{"formula": "NbSTe", "sg": "R3m, No. 160", "xc": "PBE+D3(BJ)", "unit cell volume (hexagonal axes, 9 atoms) [Å³]": 195.2}
{"formula": "Ba₃Fe₂Ge₄O₁₄", "sg": "C2, No. 5", "xc": "PBE+U", "unit cell volume (Z = 2) [Å³]": 682.6}
{"formula": "Ga₄N₂PAs", "sg": "P3m1, No. 156", "xc": "DFT (r2SCAN)", "unit cell volume (8 atoms) [Å³]": 128.6, "volume per atom [Å³]": 16.08}
{"formula": "BeCO3", "sg": "P212121", "xc": "DFT (r2SCAN)", "unit cell volume (20 atoms) [Å³]": 202.4}
{"formula": "CdZn2P2", "sg": "C2/m", "xc": "DFT (r2SCAN)", "unit cell volume (10 atoms) [Å³]": 181.9}
{"formula": "ScGeBO₅", "sg": "Cmme, No. 67", "xc": "DFT (r2SCAN)", "unit cell volume (Z = 4) [Å³]": 327.7}
{"formula": "BaPbF6", "sg": "R-3", "xc": "DFT (r2SCAN)", "unit cell volume (hexagonal axes) [Å³]": 358.9, "number of atoms in the cell": 24}
{"formula": "KZr4O2N3", "sg": "R-3m", "xc": "DFT (r2SCAN)", "unit cell volume (hexagonal axes, 30 atoms) [Å³]": 387.6, "volume per atom [Å³]": 12.92}